{"compound": "Cr3Sb(PO4)4", "space_group": "No. 6", "method": "r2SCAN+U shifted to the HSE06 gap", "computed E_onset − Eg [eV]": 0.19, "threshold energy for direct absorption of 10 per micrometer [eV]": 4.44, "linear absorption coefficient (direct transitions, 589 nm) [per μm]": 0.00, "ideal solar cell efficiency η (thickness L = 0.5 μm, direct absorption) [%]": 6.8}
{"compound": "CuAuGa", "space_group": "No. 189", "system": "(10-11) surface, slab: large", "method": "r2SCAN", "ΔE_ads(CO) at the r²SCAN level [eV]": -0.69}
{"compound": "Cu2ZrTe3", "space_group": "C2/m", "method": "r2SCAN+rVV10", "solar-weighted absorptance of an optically thick sample [%]": 61, "visible light transmission (VLT) through a 10 nm film [%]": 33, "spectral extent of optical hyperbolicity [eV]": 0.00, "avg. Im ε_inter for λ from 800 to 2500 nm": 5.9}
{"compound": "HfTiO4", "space_group": "No. 88", "system": "p-type carriers", "method": "r2SCAN + spin-orbit coupling", "thermoelectric power (TEP) at 600 K with doping of 1e+18 per cubic centimetre [uV/K]": 780, "thermoelectric power (TEP) at 600 K with doping of 1e+19 per cubic centimetre [uV/K]": 582, "thermoelectric power (TEP) at 600 K with doping of 1e+20 per cubic centimetre [uV/K]": 386, "thermoelectric power (TEP) at 600 K with doping of 1e+21 per cubic centimetre [uV/K]": 206}
{"compound": "Co(CO3)F", "space_group": "No. 13", "method": "r2SCAN+U+rVV10", "E_form [eV atom⁻¹]": -1.49}
{"compound": "Cs3IBr2", "space_group": "No. 164", "method": "r2SCAN+rVV10", "m* of holes parallel to the (001) plane [m0]": 4.6}
{"compound": "Zr3O(10-11) [R-3c]/Ni3Sn4(100) [C2/m] interface", "method": "r2SCAN+rVV10", "interfacial work of separation [J/m2]": 3.48, "shortest interatomic distance across the interface [Å]": 2.10, "contact potential difference (CPD) [eV]": -1.21}
{"compound": "NbMo", "space_group": "No. 129", "system": "(100) surface, 9.0 Å film", "method": "rVV10", "remark": "doubtful", "density of states within about 0.2 eV of the Fermi energy [states/eV per atom]": 0.948}
{"compound": "Li2PaTaO6", "space_group": "No. 14", "method": "r2SCAN", "computed minimum direct band gap with spin-orbit coupling [eV]": 3.39}
{"compound": "Cu2TlBSe4", "space_group": "I-4", "method": "SG4", "lowest ω_opt(Γ) (< 0 if imaginary) [1/cm]": 47.27}
{"compound": "Ti5Bi4", "space_group": "I4/m", "method": "r2SCAN", "average Bader charge of Ti [e]": 0.96, "average Bader charge of Bi [e]": -1.20}
{"compound": "BaSr3F8", "space_group": "No. 221", "system": "interstitial Sr", "method": "r2SCAN with HSE06 band edges", "unpaired electron count at charge +2": 0.00, "unpaired electron count at charge +1": 1, "unpaired electron count at charge 0": 2}